formula & symmetry & method & result \\
\hline
Ga$_3$IrSc$_3$Si$_2$ & P$\bar{6}$2m & r2SCAN & unit cell volume 152.0 Å³; number of formula units Z 1 \\
AuSr$_2$As & Fm$\bar{3}$m & PBEsol & cell volume (Z = 4) 424.9 Å³; volume per atom 26.56 Å³ \\
MoRe$_2$Ti$_5$ & Pmm2 & PBEsol & conventional cell volume (8 atoms) 124.1 Å³; volume per atom 15.51 Å³ \\
Hf$_2$TeBr$_6$ & P$\bar{1}$ & r2SCAN+rVV10 & volume of the conventional unit cell 575.1 Å³; number of atoms in the cell 18 \\
ordered Sn$_{0.5}$Ge$_{0.5}$Se$_2$ & I$\bar{4}$ & PBE & unit cell volume 382.3 Å³; number of atoms in the cell 12 \\
PtAu3Sn6 & P21/c & r2SCAN & cell volume 475.6 Å³; number of atoms in the cell 20 \\
CoFe$_2$Si & I$\bar{4}$m2 & SevenNet-0 (machine-learned potential) & volume of the conventional unit cell (8 atoms) 88.24 Å³ \\
vanadium(IV) oxide & P4$_2$nm & r2SCAN & volume of the conventional unit cell 58.50 Å³; number of formula units Z 2; volume per atom 9.750 Å³ \\